Computed values

Pa$_2$RbBr$_8$ (space group P$\bar{1}$) / r²SCAN+rVV10 / E_above_hull: 26 meV/atom / energy of cohesion: 4.13 eV per atom / density ρ: 5.07 g/cm^3 / E$_{form}$ (SOC): -1.714 eV per atom
baddeleyite (ZrO$_2$), (Ti$_{Zr}$ + Ca$_{Zr}$) complex / HSE06 / (2-/3-) thermodynamic transition level above the valence band edge: 4.31 eV / (2-/3-) thermodynamic transition level below the conduction band edge: 0.90 eV
Mg$_2$BaSb$_2$ (space group P$\bar{3}$m1), Mg$_{i}$ center, at the defect's most favorable μ limit / r²SCAN+rVV10 with HSE06 band edges (remark: further charges may be stable) / defect formation energy ΔH$_D$,q (q = +2, E$_F$ = E$_V$): -0.78 eV / defect formation energy ΔH$_D$,q (q = +1, E$_F$ = E$_V$): 0.49 eV / defect formation energy ΔH$_D$,q (q = 0, E$_F$ = E$_V$): 1.84 eV
MoZr/a-ZrO$_2$ stack / r²SCAN with HSE06 band edges (remark: a learned potential made the glass; doubtful) / hole injection barrier: 4.111 eV
monolayer MoSe2 on Cd(0001) / r²SCAN+rVV10 with HSE06 band edges (remark: this method failed a lab check: a barrier's change between two contacts, against spectra) / electron injection barrier: 0.370 eV / hole injection barrier: 1.44 eV
Al$_2$InMgBa (space group Imm2) / r2SCAN / Bader volume averaged over Ba sites: 28.5 Å³ / Bader volume averaged over Mg sites: 8.7 Å³ / Bader volume averaged over In sites: 39.0 Å³ / Bader volume averaged over Al sites: 28.2 Å³
CuGeF5 (space group Immm) / r2SCAN / Ge quadrupolar coupling constant C$_Q$ (absolute value): 60.6 MHz / highest nuclear quadrupole resonance frequency of germanium: 10.1 MHz
HfK$_2$H$_6$ (space group P$\bar{6}$2m), +1.5% (0001) biaxial strain, out-of-plane dimension fixed / PBEsol / minimum optical phonon frequency ω$_{min}$ at the Γ point (imaginary modes negative): 79.29 cm-1 / ⟨ε$_∞$⟩: 3.812 / polarization-averaged long-wavelength refractive index: 1.952 / linear birefringence (e-ray index minus o-ray index): 0.183
RhBiS (space group P2$_1$3), Se$_{S}$ center, at the defect's most favorable μ limit / r²SCAN with HSE06 band edges / E$_{form}$ (E$_F$ at midgap): 0.10 eV
Al$_2$InSc$_5$ (space group I4/mcm) / r2SCAN / EFG V$_{zz}$ (In): 1.38 ×10²¹ V/m² / electric field gradient asymmetry η at the indium nucleus: 0.00 / In quadrupolar coupling constant C$_Q$ (absolute value): 25.7 MHz / highest nuclear quadrupole resonance frequency of indium: 4.28 MHz / EFG V$_{zz}$ (Al): -0.89 ×10²¹ V/m² / electric field gradient asymmetry η at the aluminum nucleus: 0.56
melt-quenched amorphous Si$_{0.66}$Ca$_{0.34}$O$_{0.586}$N$_{0.716}$ / r²SCAN+rVV10 (remark: a learned potential made the glass) / density ρ: 2.933 g/cm^3 / elastic modulus: 125.383 GPa / mean coordination of the cations: 4.770 / mean bond length: 2.045 Å / formation energy: -2.074 eV per atom
V0.625Sn0.375O2 (space group Cmmm), random alloy / r²SCAN+U (remark: The cell didn't keep the structure that is given, since the atoms of one kind of site moved 0.21 Å together, so its values are those of a distorted form) / mean V–O bond distance in the given structure: 1.95 Å / mean Sn–O bond distance in the given structure: 2.04 Å
Ir(111) on Si-ended La2SiO5(010) (X1 oxyorthosilicate structure) / r²SCAN+rVV10 / interfacial spacing d: 2.08 Å
MgBeGeB5 (space group Cmce) / HSE06 / theoretical E$_g$: 2.03 eV
Cu$_2$BaP$_2$ (space group P4/nmm) / PET-OMat-S (machine-learned potential) / formation enthalpy: -0.49 eV per atom
NbCoRu2 (space group P4/mmm) / r2SCAN / DOS at the Fermi level: 0.90 per eV per atom
Ca3SbP (space group Cmcm) / r²SCAN+rVV10 / shear modulus G: 25.3 GPa / Young's modulus E: 63.6 GPa / Poisson's ratio: 0.26 / density ρ: 3.05 g/cm^3 / bulk modulus B: 43.7 GPa / elastic anisotropy index Aᵁ: 0.43
Ag2CuGaSe4 (space group I-4) / r2SCAN / Cu–Se nearest-neighbor distance: 2.37 Å / Ga–Se nearest-neighbor distance: 2.42 Å / Ag–Se nearest-neighbor distance: 2.60 Å
Hf$_2$S (space group P6$_3$/mmc) / r2SCAN / net magnetization: 0.00 μB/atom
SbAsSe3 (space group Pnma), Te on Sb's site, in the growth that favours it most / r²SCAN+rVV10 with HSE06 band edges / E$_{form}$ (E$_F$ at midgap): 0.34 eV
Ir$_3$Ti$_2$Y (space group P4/mmm) / r2SCAN / theoretical E$_g$: 0.00 eV
MgBi$_2$O$_4$ (space group P4$_2$/mbc) / r2SCAN / electronic part of the relative permittivity (ε$_{el}$): 4.59 / ionic permittivity: 8.07 / refractive index (RI): 2.14 / Δn: 0.021 / R (below E$_g$): 0.132 / optical polarizability: 14.7 Å³ per formula unit
Tl3Sc3PaS8 (space group R-3m), at 600 K / r²SCAN+rVV10 / lattice thermal conductivity: 0.69 W/m-K / phonon thermal conductivity of the isotopically pure crystal: 0.69 W/m-K / phonon thermal conductivity for a grain size of 100 nm: 0.65 W/m-K / phonon thermal diffusivity: 0.42 mm²/s / C$_V$: 1.62 MJ/(m³ K) / anharmonic phonon line width in % of frequency (heat-capacity-weighted average): 6.0
InAl3Ga2N6 (space group Cm), +1.5% biaxial strain in the (001) plane / PBEsol / static relative permittivity: 10.5
Al$_4$PtIrSc$_2$ (space group Amm2) / r2SCAN / perceptual lightness L*: 77 / CIELAB a* (+ red, − green): 0.00 / yellowness (b*): 7 / C* (CIELAB color): 7
wurtzite GaN (space group P6$_3$mc), (C$_{N}$ + B$_{Ga}$) complex / HSE06 (remark: B_Ga–C_N(+3) has rearranged away from the named sites) / net magnetic moment of the defect with charge +3: 0 Bohr magnetons
C$_5$H$_5$NS (space group P2$_1$/c) / r²SCAN+rVV10 / electron effective mass m$_e$* along the c direction: 1.6 m_0 / electron mass parallel to the b-axis: 3.4 m_0 / electron effective mass along a: 21 m_0
Co$_2$V$_2$Ti$_3$B$_{12}$ (space group Immm) / r2SCAN / mean atomic volume: 8.1 Å^3/atom
FrLaMnTe3 (space group Cmcm) / r²SCAN+rVV10 / net magnetization: 0.00 μB/atom
HfZr3Ta4N4 (space group I4mm) / PET-OMat-S (machine-learned potential) / v$_t$ (polycrystal): 2.922 km/s / Debye temperature from elastic constants: 398.1 K
AgGd$_2$Si$_3$ (space group Imm2) / r2SCAN / net magnetization: 0.00 μB/atom
Ba(OH)$_2$·3H$_2$O (space group Pnma) / r²SCAN+rVV10 / formation enthalpy: -1.42 eV per atom [measured: formation enthalpy = -442 kcal/mol for Ba(OH)2(H2O)3 (298 K)]